Computed values

compound; symmetry; system; functional; remark; result; experiment
Nb5W; Cmmm; neutral Nb vacancy (V_Nb) (next to 12 Nb and 2 W), supercell of 24 atoms; DFT-PBEsol; -; average DOS within approximately ±0.4 eV of the Fermi level 1.171 states/eV per atom; -
Hf3TaS2Te5Se; Pm; -1.5% (010) biaxial strain; MS-B86bl; -; average DOS within approximately ±0.4 eV of the Fermi level 0.380 states/eV per atom; -
Sc6TaO12; R-3; -; DFT-PBEsol; doubtful: the average over energy may be far from the value at the Fermi level itself, and can even change the other way; average DOS within approximately ±0.4 eV of the Fermi level 0.582 states/eV per atom; -
K3Sb2; C2/c; substitutional Ca on the K site (Ca_K) (14-fold site), 1 out of 18; hybrid DFT (HSE06); doubtful: the average over energy may be far from the value at the Fermi level itself, and can even change the other way; average DOS within approximately ±0.4 eV of the Fermi level 0.524 states/eV per atom; -
Ti3ZrBi2P2; P3m1; ordered P3m1 structure with 27% unlike-atom pairs; r2SCAN+SOC; -; average DOS within approximately ±0.4 eV of the Fermi level 0.494 states/eV per atom; -
Au6GeBi2; P-3; substitutional Mg on the Bi site (Mg_Bi), 1 out of 6; hybrid DFT (HSE06); -; average DOS within approximately ±0.4 eV of the Fermi level 0.283 states/eV per atom; -
B2 IrAl; Pm-3m; substitutional Ti on the Al site (Ti_Al), 1 out of 16; vdW-DF-cx; doubtful: the average over energy may be far from the value at the Fermi level itself, and can even change the other way; average DOS within approximately ±0.4 eV of the Fermi level 0.473 states/eV per atom; -
BaMn2N3; Cmcm; -; TM; -; average DOS within approximately ±0.4 eV of the Fermi level 0.581 states/eV per atom; -
CePd2Al3In5; Cm; +3% biaxial strain in (100), no Poisson relaxation; DFT (r2SCAN); -; "average DOS within approximately ±0.4 eV of the Fermi level 0.435 states/eV per atom; spin polarization near EF 36.74 %; highest spin magnetic moment among all atomic sites 1.040 Bohr magnetons"; -
Y2Ag3Pt3P2; Fmm2; -; DFT (r2SCAN); -; "average DOS within approximately ±0.4 eV of the Fermi level 0.370 states/eV per atom; highest phonon frequency at q = 0 for the cell used in the calculation 362.9 cm-1; ΔH_mix relative to YPt3P (P4mm) and YAg3P (P4mm) 96.47 meV atom⁻¹"; -
TiCoSi4; R-3m; substitutional Al on the Si site (Al_Si) (6-fold site), 1 out of 16; optPBE-vdW; -; average DOS within approximately ±0.4 eV of the Fermi level 0.369 states/eV per atom; -
L10 MnPd; P4/mmm; -; r2SCAN+SOC; -; "average DOS within approximately ±0.4 eV of the Fermi level 0.325 states/eV per atom; highest spin magnetic moment among all atomic sites 4.135 Bohr magnetons; highest atom-resolved orbital moment mL in absolute value 0.005 Bohr magnetons"; MnPd (CuAuI type, P4/mmm): ordered moment = 4.4 μB (for Mn, 298 K, neutron diffraction)